crystal & space group & theory & result \\
\hline
SrMg$_3$ & P6$_3$/mmc & PBE & volume of the unit cell 240.4 Å³; number of atoms in the cell 8 \\
Li2In2SiS6 & Cc & HSE06+D3 & volume of the conventional unit cell (Z = 4) 912.6 Å³; volume per atom 20.74 Å³ \\
Cu$_2$NiAg & F-43m & EAM (force field) & volume of the unit cell (Z = 4) 216.3 Å³ \\
IrAl$_5$ & I4/mcm & SevenNet-l3i5 (machine-learned potential) & cell volume V (24 atoms) 400.4 Å³ \\
AuSb$_4$ & R-3m & r2SCAN & unit cell volume (hexagonal axes, Z = 3) 413.1 Å³ \\
RhNbO$_4$ & I4$_1$md & r2SCAN & unit cell volume (Z = 4) 269.4 Å³ \\
Ni$_6$TiO$_8$ & Cmcm & HSE06 & unit cell volume 580.8 Å³; number of atoms in the cell 60 \\
Ca5Zr3Ge6SiTeO28 & Pm & r2SCAN & conventional cell volume 474.3 Å³; number of formula units Z 1 \\
Y$_6$Ga$_2$O & Fm-3m & PBEsol & unit cell volume 823.3 Å³; number of atoms in the cell 36 \\
Y$_4$PdNi$_2$Zn & R-3m & PBEsol & cell volume V (hexagonal axes) 478.5 Å³; number of atoms in the cell 24 \\
EuScMn$_4$P$_4$ & P2/m & SevenNet-0 (machine-learned potential) & unit cell volume (10 atoms) 160.1 Å³ \\
Lu2YAlO6 & R32, rhombohedral & MACE-MPA-0 (machine-learned potential) & volume of the unit cell (hexagonal axes, 30 atoms) 408.6 Å³ \\